First-principles data

| crystal | symmetry | system | method | remark | result | lab value |
|---|---|---|---|---|---|---|
| rhombohedral NaCa<sub>3</sub>F<sub>6</sub> | R-3m | - | rev-vdW-DF2 | - | net spin moment 0.00 Bohr magnetons per atom | - |
| monoclinic iron(II) fluoride | C2/m | - | r2SCAN+U | - | volumetric mass density 4.06 g/cm3 | FeF2 (rutile, P42/mnm): density = 4.28 g/cm³ |
| monoclinic Ba<sub>4</sub>FeNiO<sub>8</sub> | Pc | +2.25% (001) biaxial strain, out-of-plane dimension fixed | PBE | - | average nearest-neighbour interatomic distance 2.056 Å; shortest Fe–neighbor distance in the first coordination shell 1.781 Å; distance from iron to the furthest atom in its first coordination sphere 1.813 Å | - |
| monoclinic Co<sub>2</sub>MnS<sub>6</sub> | P2<sub>1</sub>/c | - | PBE | - | maximum on-site magnetic moment 0.55 μ_B; magnetisation μ<sub>0M</sub> 0.09 T; modulus of the electron spin polarization P(E<sub>F</sub>) 93 % | - |
| monoclinic W<sub>3</sub>S<sub>14</sub> | C2 | treated as non-magnetic | r2SCAN+rVV10 | - | V/N 23.8 Å³ per atom | - |
| cubic Zr<sub>3</sub>ScRu<sub>4</sub> | Im-3m | - | WC | - | calculated band gap 0.00 eV | - |
| monoclinic Zr<sub>2</sub>SnO<sub>5</sub> | P2<sub>1</sub>/c | gap: G0W0, wavelength: 589, thickness: 500 | G₀W₀@r2SCAN | - | calculated target G0W0 bandgap for the scissors-shifted spectrum 3.63 eV | - |
| cubic Li<sub>4</sub>BrCl<sub>3</sub> | Pm-3m | - | PBEsol | - | aggregate shear-wave velocity V<sub>S</sub> 2.937 km s⁻¹; Debye temperature Θ<sub>D</sub> from the average sound velocity 375.3 K | - |
| orthorhombic PtCuAl | Imm2 | - | LDA | - | bulk modulus K 200 GPa | - |
| ZrTiN2 | P4/mmm | Hf substituting for Zr, 25% Hf | PBEsol | - | DOS within ~0.4 eV of E<sub>F</sub> 0.419 states/eV per atom | - |
| hexagonal Mg<sub>3</sub>W<sub>2</sub>B<sub>10</sub> | P6/mmm | - | PBE | - | calculated band gap 0.00 eV | - |
| orthorhombic K<sub>2</sub>Ag<sub>2</sub>HfTe<sub>4</sub> | C222 | - | r2SCAN+rVV10 | - | V/N 33.0 Å³ per atom | - |
| tetragonal PbZnO<sub>2</sub> | P4mm | sheet, 4 ML | LDA | - | cleavage energy E<sub>cl</sub> 0.80 J/m2 | - |
| trigonal NbMoCN | P3m1 | - | r²SCAN | without LO-TO splitting | highest Γ-point phonon frequency 697 cm^-1 | - |
| copper | - | -2.4% (001) biaxial strain, out-of-plane dimension fixed | r²SCAN | - | intrinsic resistivity at 300 K 1.5 micro-ohm cm | unstrained Cu (Fm-3m): resistivity = 1.69 μΩ cm (293 K, pure) |
| YOBr | P4/nmm | - | optB86b-vdW | - | volumetric mass density 5.14 g/cm3; energy above the lowest-energy combination of other phases -100 meV/atom | - |